{"formula": "thallium hexafluorophosphate", "sg": "#166", "xc": "HSE06", "calculated minimum direct band gap [eV]": 7.45, "calculated band gap including spin-orbit coupling [eV]": 6.73}
{"formula": "CdSnZn2Te4", "sg": "#82", "xc": "PET-OMat-S (machine-learned potential)", "lowest optical phonon frequency at Γ (imaginary shown as negative) [cm-1]": 42.15}
{"formula": "MgMnN2", "sg": "#62", "xc": "r2SCAN", "bulk modulus B [GPa]": 156}
{"formula": "Ba2LaCu2TaO8", "sg": "#123", "xc": "r2SCAN", "n-type DOS effective mass [m₀]": 1.7, "conduction-band effective DOS at 300 K [cm^-3]": 5.4e+19, "energy difference from the first conduction band to the next with the same spin [eV]": 0.02, "mh* [m₀]": 0.66, "hole density-of-states effective mass [m₀]": 3.3, "valence-band effective DOS at 300 K [cm^-3]": 1.5e+20}
{"formula": "C5H8O4", "sg": "C2/c", "xc": "HSE06", "calculated bandgap energy [eV]": 6.82}
{"formula": "BaPt4Al6", "sg": "P-6m2", "xc": "r2SCAN", "g(EF) [per eV per atom]": 0.34}
{"formula": "zinc tin nitride", "sg": "#26", "case": "temperature: 300", "xc": "Boltzmann equation in PET-MAD, on a structure that the potential relaxed and DFT didn't", "MLIP-BTE ⟨κ_lat⟩ at 300 K [W/(m·K)]": 54.52, "lattice contribution to the thermal conductivity at 300 K, maximum over all directions (Boltzmann transport, machine-learnt potential) [W/(m·K)]": 60.23, "MLIP-BTE phonon thermal conductivity at 300 K, minimised over all directions [W/(m·K)]": 47.89, "lattice thermal conductivity anisotropy ratio κ_max/κ_min at 300 K (BTE, machine-learned potential)": 1.26, "average isotopically pure lattice thermal conductivity at 300 K (BTE, machine-learning potential) [W/(m·K)]": 63.41, "mode-averaged relative phonon linewidth ⟨Γ/ω⟩ (MLFF + BTE, 300 K) [%]": 0.46}
{"formula": "KTl2NbS4", "sg": "Pmn21", "xc": "r²SCAN+rVV10", "ΔE_hull [meV per atom]": 60, "cohesive energy [eV per atom]": 4.03, "D_calc [g/cm^3]": 4.43, "spin-orbit-corrected formation energy per atom [eV per atom]": -0.904}